First-principles data

formula  space group  functional  result
V4InSnC2  P-6m2  r2SCAN  intraband plasma frequency 3.14 eV; vF,rms 2.75 ×10⁵ m/s; λ × ρ0 15.1 ×10⁻¹⁶ Ω m²; lowest free-carrier plasma energy 1.94 eV; max. plasma freq. 3.59 eV; product of resistivity and electron mean free path along the most favourable axis 11.9 ×10⁻¹⁶ Ω m²
La3Mg9Ag2  Immm  r2SCAN  intraband plasma frequency 2.70 eV; vF,rms 3.11 ×10⁵ m/s; λ × ρ0 22.9 ×10⁻¹⁶ Ω m²; lowest free-carrier plasma energy 2.48 eV; max. plasma freq. 2.85 eV; product of resistivity and electron mean free path along the most favourable axis 20.2 ×10⁻¹⁶ Ω m²
Ta7Nb  I4/mmm  r2SCAN  intraband plasma frequency 7.74 eV; vF,rms 5.77 ×10⁵ m/s; λ × ρ0 4.95 ×10⁻¹⁶ Ω m²; lowest free-carrier plasma energy 7.26 eV; max. plasma freq. 7.97 eV; product of resistivity and electron mean free path along the most favourable axis 4.61 ×10⁻¹⁶ Ω m²
HfAu6Zn6  P6/mmm  r2SCAN  intraband plasma frequency 3.90 eV; vF,rms 6.65 ×10⁵ m/s; λ × ρ0 24.4 ×10⁻¹⁶ Ω m²; lowest free-carrier plasma energy 3.38 eV; max. plasma freq. 4.77 eV; product of resistivity and electron mean free path along the most favourable axis 16.7 ×10⁻¹⁶ Ω m²
La2Pd3PtIn2  P3m1  r2SCAN  intraband plasma frequency 4.34 eV; vF,rms 5.84 ×10⁵ m/s; λ × ρ0 16.2 ×10⁻¹⁶ Ω m²; lowest free-carrier plasma energy 2.85 eV; max. plasma freq. 4.91 eV; product of resistivity and electron mean free path along the most favourable axis 12.8 ×10⁻¹⁶ Ω m²
MgIr5  R32  r2SCAN  intraband plasma frequency 3.32 eV; vF,rms 2.23 ×10⁵ m/s; λ × ρ0 11.1 ×10⁻¹⁶ Ω m²; lowest free-carrier plasma energy 2.92 eV; max. plasma freq. 4.00 eV; product of resistivity and electron mean free path along the most favourable axis 8.28 ×10⁻¹⁶ Ω m²
YSc2As  Cmcm  r2SCAN  intraband plasma frequency 1.74 eV; vF,rms 1.86 ×10⁵ m/s; λ × ρ0 33.6 ×10⁻¹⁶ Ω m²; lowest free-carrier plasma energy 0.91 eV; max. plasma freq. 2.47 eV; product of resistivity and electron mean free path along the most favourable axis 18.1 ×10⁻¹⁶ Ω m²
La2Ag3Al5  P-4m2  r2SCAN  intraband plasma frequency 3.70 eV; vF,rms 4.54 ×10⁵ m/s; λ × ρ0 17.9 ×10⁻¹⁶ Ω m²; lowest free-carrier plasma energy 3.00 eV; max. plasma freq. 4.01 eV; product of resistivity and electron mean free path along the most favourable axis 15.5 ×10⁻¹⁶ Ω m²
TaCo3Zn2  Cmmm  r2SCAN  intraband plasma frequency 3.13 eV; vF,rms 3.99 ×10⁵ m/s; λ × ρ0 20.8 ×10⁻¹⁶ Ω m²; lowest free-carrier plasma energy 1.65 eV; max. plasma freq. 3.95 eV; product of resistivity and electron mean free path along the most favourable axis 13.3 ×10⁻¹⁶ Ω m²
CaAu2Ga4  Pnma  r2SCAN  intraband plasma frequency 4.19 eV; vF,rms 6.24 ×10⁵ m/s; λ × ρ0 18.7 ×10⁻¹⁶ Ω m²; lowest free-carrier plasma energy 2.89 eV; max. plasma freq. 5.50 eV; product of resistivity and electron mean free path along the most favourable axis 11.3 ×10⁻¹⁶ Ω m²
La2ZnGa3  Fmmm  r2SCAN  intraband plasma frequency 2.78 eV; vF,rms 3.66 ×10⁵ m/s; λ × ρ0 26.2 ×10⁻¹⁶ Ω m²; lowest free-carrier plasma energy 2.34 eV; max. plasma freq. 3.11 eV; product of resistivity and electron mean free path along the most favourable axis 21.4 ×10⁻¹⁶ Ω m²
Fe4ZnC  C2/c  r2SCAN  intraband plasma frequency 3.11 eV; vF,rms 2.57 ×10⁵ m/s; λ × ρ0 15.9 ×10⁻¹⁶ Ω m²; lowest free-carrier plasma energy 3.08 eV; max. plasma freq. 3.18 eV; product of resistivity and electron mean free path along the most favourable axis 14.8 ×10⁻¹⁶ Ω m²
ordered SrMg0.5Zn1.5Pd2  P-4m2  r2SCAN  intraband plasma frequency 4.21 eV; vF,rms 6.17 ×10⁵ m/s; λ × ρ0 19.0 ×10⁻¹⁶ Ω m²; lowest free-carrier plasma energy 3.84 eV; max. plasma freq. 4.38 eV; product of resistivity and electron mean free path along the most favourable axis 17.8 ×10⁻¹⁶ Ω m²
Hf2ZrPd9  P4/mmm  r2SCAN  intraband plasma frequency 2.31 eV; vF,rms 3.99 ×10⁵ m/s; λ × ρ0 48.9 ×10⁻¹⁶ Ω m²; lowest free-carrier plasma energy 1.77 eV; max. plasma freq. 2.54 eV; product of resistivity and electron mean free path along the most favourable axis 44.8 ×10⁻¹⁶ Ω m²
Zr6CoSb2  P-62m  r2SCAN  intraband plasma frequency 3.21 eV; vF,rms 3.62 ×10⁵ m/s; λ × ρ0 17.6 ×10⁻¹⁶ Ω m²; lowest free-carrier plasma energy 1.83 eV; max. plasma freq. 4.92 eV; product of resistivity and electron mean free path along the most favourable axis 7.68 ×10⁻¹⁶ Ω m²
YbPdAl  Pnma  r2SCAN  intraband plasma frequency 3.19 eV; vF,rms 2.93 ×10⁵ m/s; λ × ρ0 15.5 ×10⁻¹⁶ Ω m²; lowest free-carrier plasma energy 1.87 eV; max. plasma freq. 4.01 eV; product of resistivity and electron mean free path along the most favourable axis 9.44 ×10⁻¹⁶ Ω m²
Ti2TaZn  P4/mmm  r2SCAN  intraband plasma frequency 4.59 eV; vF,rms 3.49 ×10⁵ m/s; λ × ρ0 9.15 ×10⁻¹⁶ Ω m²; lowest free-carrier plasma energy 3.24 eV; max. plasma freq. 5.14 eV; product of resistivity and electron mean free path along the most favourable axis 7.29 ×10⁻¹⁶ Ω m²
HfCoPdAl  F-43m  r2SCAN  intraband plasma frequency 2.87 eV; vF,rms 3.69 ×10⁵ m/s; λ × ρ0 24.4 ×10⁻¹⁶ Ω m²
NiAuO2  P63/mmc  r²SCAN+U  intraband plasma frequency 4.11 eV; vF,rms 3.80 ×10⁵ m/s; λ × ρ0 12.6 ×10⁻¹⁶ Ω m²; lowest free-carrier plasma energy 3.74 eV; max. plasma freq. 4.28 eV; product of resistivity and electron mean free path along the most favourable axis 12.0 ×10⁻¹⁶ Ω m²
Y3NiRu  Pmmn  r2SCAN  intraband plasma frequency 2.70 eV; vF,rms 2.89 ×10⁵ m/s; λ × ρ0 20.6 ×10⁻¹⁶ Ω m²; lowest free-carrier plasma energy 2.43 eV; max. plasma freq. 2.86 eV; product of resistivity and electron mean free path along the most favourable axis 18.3 ×10⁻¹⁶ Ω m²
BaZn4Sn12  Im-3  r2SCAN  intraband plasma frequency 3.69 eV; vF,rms 6.09 ×10⁵ m/s; λ × ρ0 24.3 ×10⁻¹⁶ Ω m²
Y3AuSn3  C2/m  r2SCAN  intraband plasma frequency 2.05 eV; vF,rms 3.23 ×10⁵ m/s; λ × ρ0 40.7 ×10⁻¹⁶ Ω m²; lowest free-carrier plasma energy 1.73 eV; max. plasma freq. 2.44 eV; product of resistivity and electron mean free path along the most favourable axis 26.3 ×10⁻¹⁶ Ω m²
TiTaSe4  C2/m  r²SCAN+rVV10  intraband plasma frequency 3.47 eV; vF,rms 5.23 ×10⁵ m/s; λ × ρ0 21.9 ×10⁻¹⁶ Ω m²; lowest free-carrier plasma energy 1.24 eV; max. plasma freq. 4.39 eV; product of resistivity and electron mean free path along the most favourable axis 14.1 ×10⁻¹⁶ Ω m²
Th3AgC  Cmcm  r2SCAN  intraband plasma frequency 3.34 eV; vF,rms 3.75 ×10⁵ m/s; λ × ρ0 17.5 ×10⁻¹⁶ Ω m²; lowest free-carrier plasma energy 2.94 eV; max. plasma freq. 3.90 eV; product of resistivity and electron mean free path along the most favourable axis 12.3 ×10⁻¹⁶ Ω m²